compound  space group  case  method  remark  result
BiTeCl/GaSe van der Waals heterostructure  -  -  HSE06 with r2SCAN's spin-orbit shift  -  calculated lower sheet's gap 2.98 eV
Ga0.3125Al0.6875N–GaN heterointerface, strained to Ga0.3125Al0.6875N (10−10)  -  -  HSE06+SOC  this method failed a lab check: barrier for holes  hole barrier from the first layer into the second -0.613 eV
C8H6BrN3O2  P-1  -  r2SCAN+rVV10 shifted to the HSE06 gap  -  refractive index at long wavelengths 1.82; electronic permittivity 3.33; refractive index at 589 nm 1.88; birefringence at long wavelengths 0.552; birefringence at 589 nm 0.630; Abbe number 19
Cs2K2ZrSe4  C222  -  GAM  doubtful  hole mass (harmonic mean over directions) 3.467 m_e
La2Ga5Al3  Ibam  -  DFT (r2SCAN)  -  absorption of a small sphere in water (400 to 700 nm) 11 μm²/μm³; absorption of a small sphere in water (700 to 1350 nm) 3.4 μm²/μm³
beta-gallia  C2/m  Al_{Ga}–N_{O} pair  DFT (r2SCAN)  Al_Ga–N_O(+3) has rearranged away from the named sites  metastable transition level above valence band (+3/+2) 0.64 eV
NiP2Se6  C2  electrons  HSE06+SOC  -  Seebeck coefficient at 600 K (doping 1e+18 per cm³) -322 μV/K; Seebeck coefficient at 600 K (doping 1e+19 per cm³) -494 μV/K; Seebeck coefficient at 600 K (doping 1e+20 per cm³) -306 μV/K; Seebeck coefficient at 600 K (doping 1e+21 per cm³) -124 μV/K
TiTe3O8  Ia-3  -  hybrid DFT (HSE06)  -  net moment 0.00 μB/atom
MgWF6  R-3  -  r2SCAN+U  -  nearest neighbours (Mg–F) 1.98 Å; nearest neighbours (W–F) 1.98 Å
antiperovskite Ca3BiN  Pm-3m  O on N's site, in the growth that favours it most  r2SCAN with HSE06 band edges  -  formation energy with Fermi level in mid gap -0.52 eV
RbK2AgO  P4/mmm  -  r2SCAN+rVV10 shifted to the HSE06 gap  -  calculated onset above band gap 0.15 eV; onset of direct absorption at 10 per μm 2.13 eV; direct absorption at 589 nm 9.9 per μm; efficiency of an ideal solar cell 0.5 μm thick by direct absorption 28.2 %
cation-ordered rock-salt trilithium niobate  -  point defect Li_{i}  r2SCAN with HSE06 band edges  further charges may be stable  emission width at 300 K (hole capture at charge 0) 0.70 eV
YHg3  P63/mmc  -  DFT (r2SCAN)  -  plasma frequency 5.14 eV; rms Fermi velocity 7.22 ×10⁵ m/s; resistivity times mean free path 14.0 ×10⁻¹⁶ Ω m²; lowest plasma frequency 5.05 eV; highest plasma frequency 5.19 eV; resistivity times mean free path along best axis 13.8 ×10⁻¹⁶ Ω m²
RbBa2P5O15  Pc  -  RPBE  -  calculated least direct gap 5.19 eV
Ti3GeO8(101)  C222  -  DFT (r2SCAN)  -  surface energy 0.79 J/m2
SnTa2TeO10  P1  neutral O vacancy, O-rich  DFT (r2SCAN)  -  defect formation energy 1.58 eV
SrIrIn6(001)  Pmma  a half-occupied layer of In termination above In  DFT (r2SCAN)  -  work function 4.22 eV
FeSbSe  P21/c  point defect Br_{Se}  r2SCAN with HSE06 band edges  -  transition level above valence band (+1/0) 0.64 eV; transition level below conduction band (+1/0) 0.53 eV
Ti2CrCo  P4/mmm  -  DFT (r2SCAN)  -  Curie Weiss temperature 631 K
MgPd2Ga5  Immm  -  DFT (r2SCAN)  -  width of hyperbolic range 0.00 eV; mean interband ε2 from 800 to 2500 nm 46
CsK2I3  P-3m1  -  DFT (LDA)  -  elastic constant C13 13.01 GPa; elastic constant C33 20.11 GPa; elastic constant C44 12.95 GPa; Poisson's ratio (Hill average) 0.302; longitudinal speed of sound in a polycrystal 2.545 km/s; transverse speed of sound in a polycrystal 1.357 km/s
wurtz-stannite AgCd2GaSe4  Pmn21  -  r2SCAN+rVV10  -  nearest neighbours (Ga–Se) 2.41 Å; nearest neighbours (Cd–Se) 2.63 Å; nearest neighbours (Ag–Se) 2.64 Å
Ga4AsP3  P-43m  point defect H_{i}  hybrid DFT (HSE06)  -  transition level above valence band (+1/-1) 1.19 eV; transition level below conduction band (+1/-1) 0.75 eV
YAlB4  Pbam  -  DFT (r2SCAN)  -  elastic constant (C44) 106 GPa; elastic constant (C55) 107 GPa; elastic constant (C66) 225 GPa